Calculated properties

Ca2TeF2 (space group I4/mmm) (at 600 K) was studied in r2SCAN meta-GGA, where its κL along a in a single 100 nm grain equals 1.9 W/m-K, its intragrain lattice thermal conductivity along b for a grain size of 100 nm equals 1.9 W/m-K and its lattice thermal conductivity κL of an individual 100 nm crystallite along the c axis equals 1.1 W/m-K.
Within r2SCAN meta-GGA, PrY3S6 (space group P21/m) (for T = 300 K) is found to have a κL along a in a single 100 nm grain of 1.6 W/m-K, an intragrain lattice thermal conductivity along b for a grain size of 100 nm of 3.5 W/m-K and a lattice thermal conductivity κL of an individual 100 nm crystallite along the c axis of 2.1 W/m-K.
Mn3TiSe6 (space group R3) (at 300 K) was studied in r2SCAN meta-GGA (remark: metallic, and in good metals electrons carry most of the heat; the lattice part leaves out scattering by electrons, so may be too high), where its κL along a in a single 100 nm grain equals 1.4 W/m-K, its intragrain lattice thermal conductivity along b for a grain size of 100 nm equals 1.4 W/m-K and its lattice thermal conductivity κL of an individual 100 nm crystallite along the c axis equals 1.9 W/m-K.
Ga2Ti7O6 (space group C2/m) (for T = 600 K) was studied in r2SCAN meta-GGA (remark: metallic, and in good metals electrons carry most of the heat; by r2SCAN, their part is 6.8 W/(m K) at 300 K; the lattice part leaves out scattering by electrons, so may be too high), where its κL along a in a single 100 nm grain equals 3.2 W/m-K, its intragrain lattice thermal conductivity along b for a grain size of 100 nm equals 5.3 W/m-K and its lattice thermal conductivity κL of an individual 100 nm crystallite along the c axis equals 3.4 W/m-K.
Within r2SCAN meta-GGA, monoclinic double perovskite Sr2HoSbO6 (for T = 600 K) is found to have a κL along a in a single 100 nm grain of 1.7 W/m-K, an intragrain lattice thermal conductivity along b for a grain size of 100 nm of 1.6 W/m-K and a lattice thermal conductivity κL of an individual 100 nm crystallite along the c axis of 1.7 W/m-K.
Within r2SCAN meta-GGA, molybdenum dinitride (space group P63/mmc) (for T = 300 K) is found to have a κL along a in a single 100 nm grain of 47 W/m-K, an intragrain lattice thermal conductivity along b for a grain size of 100 nm of 47 W/m-K and a lattice thermal conductivity κL of an individual 100 nm crystallite along the c axis of 38 W/m-K.
orthorhombic CaGe2O5 (for T = 300 K) was studied in r2SCAN meta-GGA, where its κL along a in a single 100 nm grain equals 4.2 W/m-K, its intragrain lattice thermal conductivity along b for a grain size of 100 nm equals 6.9 W/m-K and its lattice thermal conductivity κL of an individual 100 nm crystallite along the c axis equals 7.4 W/m-K.
Within r2SCAN meta-GGA, Zr2FePtBi2 (space group I-42d) (for T = 600 K) is found to have a κL along a in a single 100 nm grain of 2.5 W/m-K, an intragrain lattice thermal conductivity along b for a grain size of 100 nm of 2.5 W/m-K and a lattice thermal conductivity κL of an individual 100 nm crystallite along the c axis of 2.3 W/m-K.
Within r²SCAN+rVV10, AgIn4AlSe8 (space group P-42m) (for T = 600 K) is found to have a κL along a in a single 100 nm grain of 0.79 W/m-K, an intragrain lattice thermal conductivity along b for a grain size of 100 nm of 0.79 W/m-K and a lattice thermal conductivity κL of an individual 100 nm crystallite along the c axis of 0.33 W/m-K.
scandium sesquitelluride (space group P21/m) (for T = 600 K) was studied in r²SCAN+rVV10, where its κL along a in a single 100 nm grain equals 0.93 W/m-K, its intragrain lattice thermal conductivity along b for a grain size of 100 nm equals 1.9 W/m-K and its lattice thermal conductivity κL of an individual 100 nm crystallite along the c axis equals 0.90 W/m-K.
Within r²SCAN+rVV10, NbSe2Cl2 (space group P-1) (for T = 300 K) is found to have a κL along a in a single 100 nm grain of 3.2 W/m-K, an intragrain lattice thermal conductivity along b for a grain size of 100 nm of 4.4 W/m-K and a lattice thermal conductivity κL of an individual 100 nm crystallite along the c axis of 1.1 W/m-K.
HfZrS4 (space group C2/m) (for T = 300 K) was studied in r²SCAN+rVV10, where its κL along a in a single 100 nm grain equals 1.1 W/m-K, its intragrain lattice thermal conductivity along b for a grain size of 100 nm equals 7.0 W/m-K and its lattice thermal conductivity κL of an individual 100 nm crystallite along the c axis equals 5.2 W/m-K.
Ca2ScTaO6 (space group P21/m) (for T = 300 K) was studied in r2SCAN meta-GGA, where its κL along a in a single 100 nm grain equals 2.9 W/m-K, its intragrain lattice thermal conductivity along b for a grain size of 100 nm equals 4.0 W/m-K and its lattice thermal conductivity κL of an individual 100 nm crystallite along the c axis equals 2.9 W/m-K.
FeTeS (space group Pmn21) (for T = 600 K) was studied in r2SCAN meta-GGA, where its κL along a in a single 100 nm grain equals 6.2 W/m-K, its intragrain lattice thermal conductivity along b for a grain size of 100 nm equals 3.9 W/m-K and its lattice thermal conductivity κL of an individual 100 nm crystallite along the c axis equals 4.7 W/m-K.
KCu(CO3)F (space group Pmc21) (at 300 K) was studied in r2SCAN meta-GGA, where its κL along a in a single 100 nm grain equals 2.1 W/m-K, its intragrain lattice thermal conductivity along b for a grain size of 100 nm equals 0.98 W/m-K and its lattice thermal conductivity κL of an individual 100 nm crystallite along the c axis equals 1.5 W/m-K.
Within r2SCAN meta-GGA, CaZn2Ti2O7 (space group Imm2) (for T = 600 K) is found to have a κL along a in a single 100 nm grain of 3.6 W/m-K, an intragrain lattice thermal conductivity along b for a grain size of 100 nm of 2.2 W/m-K and a lattice thermal conductivity κL of an individual 100 nm crystallite along the c axis of 2.5 W/m-K.
Within r2SCAN meta-GGA, rhombohedral neodymium aluminium borate (for T = 300 K) is found to have a κL along a in a single 100 nm grain of 7.8 W/m-K, an intragrain lattice thermal conductivity along b for a grain size of 100 nm of 7.8 W/m-K and a lattice thermal conductivity κL of an individual 100 nm crystallite along the c axis of 7.0 W/m-K.
Within r²SCAN+rVV10, tricalcium dibismuthide (space group P-3m1) (for T = 300 K) is found to have a κL along a in a single 100 nm grain of 1.2 W/m-K, an intragrain lattice thermal conductivity along b for a grain size of 100 nm of 1.2 W/m-K and a lattice thermal conductivity κL of an individual 100 nm crystallite along the c axis of 1.6 W/m-K.
AlPSe4 (space group I222) (at 300 K) was studied in r²SCAN+rVV10, where its κL along a in a single 100 nm grain equals 6.6 W/m-K, its intragrain lattice thermal conductivity along b for a grain size of 100 nm equals 0.46 W/m-K and its lattice thermal conductivity κL of an individual 100 nm crystallite along the c axis equals 0.64 W/m-K.
Within r2SCAN meta-GGA, BiGa2S4 (space group P4/nnc) (for T = 600 K) is found to have a κL along a in a single 100 nm grain of 1.1 W/m-K, an intragrain lattice thermal conductivity along b for a grain size of 100 nm of 1.1 W/m-K and a lattice thermal conductivity κL of an individual 100 nm crystallite along the c axis of 2.6 W/m-K.
Within r2SCAN meta-GGA, Zn2ZrF8 (space group C2/m) (at 300 K) is found to have a κL along a in a single 100 nm grain of 1.8 W/m-K, an intragrain lattice thermal conductivity along b for a grain size of 100 nm of 2.5 W/m-K and a lattice thermal conductivity κL of an individual 100 nm crystallite along the c axis of 1.9 W/m-K.
orthorhombic-I ZrO2 (space group Pbca) (at 600 K) was studied in r2SCAN meta-GGA, where its κL along a in a single 100 nm grain equals 4.6 W/m-K, its intragrain lattice thermal conductivity along b for a grain size of 100 nm equals 4.2 W/m-K and its lattice thermal conductivity κL of an individual 100 nm crystallite along the c axis equals 3.4 W/m-K.
Within r2SCAN meta-GGA, BiSc2IrO8 (space group Cmmm) (for T = 600 K) is found to have a κL along a in a single 100 nm grain of 5.0 W/m-K, an intragrain lattice thermal conductivity along b for a grain size of 100 nm of 4.2 W/m-K and a lattice thermal conductivity κL of an individual 100 nm crystallite along the c axis of 8.6 W/m-K.
Within r²SCAN+rVV10, RhTeCl (space group C2/m) (for T = 600 K) is found to have a κL along a in a single 100 nm grain of 1.1 W/m-K, an intragrain lattice thermal conductivity along b for a grain size of 100 nm of 6.0 W/m-K and a lattice thermal conductivity κL of an individual 100 nm crystallite along the c axis of 3.5 W/m-K.
Within r²SCAN+U, BiMnO(AsO4) (space group P-1) (for T = 600 K) is found to have a κL along a in a single 100 nm grain of 1.4 W/m-K, an intragrain lattice thermal conductivity along b for a grain size of 100 nm of 1.5 W/m-K and a lattice thermal conductivity κL of an individual 100 nm crystallite along the c axis of 1.4 W/m-K.
ZnIn2O4 (space group Pnma) (at 600 K) was studied in r2SCAN meta-GGA, where its κL along a in a single 100 nm grain equals 2.3 W/m-K, its intragrain lattice thermal conductivity along b for a grain size of 100 nm equals 3.8 W/m-K and its lattice thermal conductivity κL of an individual 100 nm crystallite along the c axis equals 1.7 W/m-K.